First-principles data

According to DFT-HSE06, BiNbO₄ [C2/c] has a unit cell volume (24 atoms) of 313.7 Å³.

At the PET-MAD-S 1.6 (machine-learned potential) level, PtCu [Pm3̄m] shows a cell volume V (2 atoms) of 27.03 Å³ and a volume per atom of 13.52 Å³.

At the LAK level, B1 ZrN shows a unit cell volume of 98.89 Å³ and a number of atoms in the cell of 8.

According to DFT-PBE, vacancy-ordered double perovskite Cs₂ZrCl₆ has a unit-cell volume (36 atoms) of 1252 Å³.

At the DFT-r2SCAN level, Mg₂SmNd [Fm3̄m] shows a volume of the conventional unit cell of 506.2 Å³, a number of atoms in the cell of 16 and a volume per atom of 31.64 Å³.

At the AM05 level, frohbergite (FeTe₂) shows a volume of the unit cell of 121.6 Å³, a number of atoms in the cell of 6 and a volume per atom of 20.27 Å³.

At the DFT-r2SCAN level, K₅Na₅Ga₂O₈ [Cm] shows a unit-cell volume of 638.8 Å³ and a number of formula units Z of 2.

According to DFT-PBE, Mg4CuO5 [I4/m] has a unit cell volume of 192.7 Å³, a number of formula units Z of 2 and a volume per atom of 9.637 Å³.

According to DFT-r2SCAN, Hf2Pt3Ni3 [Pmmm] has a volume of the unit cell (Z = 1) of 115.4 Å³.

At the PET-OMat-S (machine-learned potential) level, Ta₂SiS [Amm2] shows a unit cell volume of 401.5 Å³ and a number of formula units Z of 6.

According to MACE-MPA-0 (machine-learned potential), Hf₅FeAg₄ [P4/mmm] has a volume of the unit cell of 188.6 Å³ and a number of atoms in the cell of 10.

According to SevenNet-l3i5 (machine-learned potential), inverse Heusler Ti₂CoGa has a cell volume of 227.0 Å³ and a number of atoms in the cell of 16.

At the PET-OMat-S (machine-learned potential) level, ZrV2C [Cmcm] shows a unit cell volume of 207.1 Å³ and a number of atoms in the cell of 16.

According to r2SCAN+rVV10, YIrSi [Pnma] has a volume of the conventional unit cell of 213.1 Å³ and a number of atoms in the cell of 12.

According to r2SCAN+D3(BJ), GeF₄ [C2/c] has a conventional cell volume (20 atoms) of 278.7 Å³.

According to r2SCAN+rVV10, SiGe [I4̄m2] has a unit cell volume of 67.45 Å³ and a number of formula units Z of 2.

According to rev-vdW-DF2, ordered TiTa₀.₇₅Nb₀.₂₅Te [I4mm] has a volume of the conventional unit cell of 504.6 Å³, a number of atoms in the cell of 24 and a volume per atom of 21.02 Å³.

According to r2SCAN+U, CoMnO₃ [Cmmm] has a cell volume V of 199.4 Å³ and a number of atoms in the cell of 20.

At the DFT-r2SCAN level, RuSi3 [P21] shows a cell volume V of 1294 Å³ and a number of atoms in the cell of 80.

At the DFT-PBEsol level, Ta2WSi6 [C222] shows a unit cell volume of 251.2 Å³, a number of formula units Z of 2 and a volume per atom of 13.96 Å³.

At the rev-vdW-DF2 level, CdMnCl₄ [C2/m] shows a cell volume of 284.6 Å³, a number of formula units Z of 2 and a volume per atom of 23.72 Å³.

According to SevenNet-0 (machine-learned potential), CoNi₂Al₆ [I4/mmm] has a unit cell volume of 268.5 Å³, a number of atoms in the cell of 18 and a volume per atom of 14.92 Å³.

At the DFT-r2SCAN level, V₂SiGe [Pmmm] shows a cell volume V of 53.86 Å³ and a number of formula units Z of 1.

At the DFT-PBEsol level, Sn₃SeTe₂ [P3̄m1] shows a volume of the unit cell (Z = 1) of 176.5 Å³.

According to DFT-PBEsol, ZrTiWSi₂ [Cmmm] has a cell volume of 312.3 Å³ and a number of atoms in the cell of 20.

At the DFT-PBEsol level, ScIn₂GaAl₃N₇ [Cm] shows a unit-cell volume (28 atoms) of 346.7 Å³.

At the DFT-r2SCAN level, CaSb2 [P21/m] shows a unit cell volume of 176.5 Å³ and a number of formula units Z of 2.

According to DFT-r2SCAN, Pb₃Ag₂Zn₂P₄ [P3̄m1] has a unit-cell volume of 239.9 Å³, a number of formula units Z of 1 and a volume per atom of 21.81 Å³.

At the DFT-HSE06 level, Sr₂PtRh₃ [R3̄m] shows a unit cell volume (hexagonal axes, Z = 3) of 342.0 Å³.

At the DFT-PBEsol level, LaZnPt₄ [Cmmm] shows a unit cell volume (12 atoms) of 214.8 Å³ and a volume per atom of 17.90 Å³.

According to RPBE, CsCl-type TiOs has a unit cell volume of 30.12 Å³ and a number of formula units Z of 1.

At the DFT-PBEsol level, ordered Sn₀.₅Ge₁.₅SiN₄ [R3m] shows a unit cell volume (hexagonal axes, 42 atoms) of 417.6 Å³.